Computed values

orthorhombic In1 Ta7 (space group Cmmm, No. 65) | r²SCAN | imaginary part of the interband dielectric function at 0.5 eV: 87 | imaginary part of the interband dielectric function at 0.75 eV: 58 | imaginary part of the interband dielectric function at 1 eV: 48 | imaginary part of the interband dielectric function at 1.25 eV: 33 | imaginary part of the interband dielectric function at 1.5 eV: 27 | imaginary part of the interband dielectric function at 2 eV: 22
hexagonal Al1 C2 In1 Nb4 (space group P-6m2, No. 187) | r²SCAN | imaginary part of the interband dielectric function at 3 eV: 21 | imaginary part of the interband dielectric function at 5 eV: 16
Hf3Te2 (space group I4/mmm) | r2SCAN+rVV10 | imaginary part of the interband dielectric function at 0.5 eV: 13 | imaginary part of the interband dielectric function at 0.75 eV: 11 | imaginary part of the interband dielectric function at 1 eV: 11 | imaginary part of the interband dielectric function at 1.25 eV: 8.2 | imaginary part of the interband dielectric function at 1.5 eV: 8.4 | imaginary part of the interband dielectric function at 2 eV: 8.4
D022-scandium trialuminide | r²SCAN | imaginary part of the interband dielectric function at 3 eV: 21 | imaginary part of the interband dielectric function at 5 eV: 11
TaNb2Pt3 (space group Pmma) | r²SCAN | imaginary part of the interband dielectric function at 3 eV: 15 | imaginary part of the interband dielectric function at 5 eV: 14
Ca2TaPt4Ge3 (space group P-4m2) | r²SCAN | imaginary part of the interband dielectric function at 0.5 eV: 61 | imaginary part of the interband dielectric function at 0.75 eV: 30 | imaginary part of the interband dielectric function at 1 eV: 21 | imaginary part of the interband dielectric function at 1.25 eV: 17 | imaginary part of the interband dielectric function at 1.5 eV: 17 | imaginary part of the interband dielectric function at 2 eV: 15
tetragonal Al5 Mg1 Rh1 (space group P4/mmm, No. 123) | r²SCAN | imaginary part of the interband dielectric function at 3 eV: 14 | imaginary part of the interband dielectric function at 5 eV: 6.4
tetragonal Ni4 Pt1 Rh4 (space group I4/mmm, No. 139) | r²SCAN | imaginary part of the interband dielectric function at 0.5 eV: 172 | imaginary part of the interband dielectric function at 0.75 eV: 84 | imaginary part of the interband dielectric function at 1 eV: 58 | imaginary part of the interband dielectric function at 1.25 eV: 48 | imaginary part of the interband dielectric function at 1.5 eV: 40 | imaginary part of the interband dielectric function at 2 eV: 29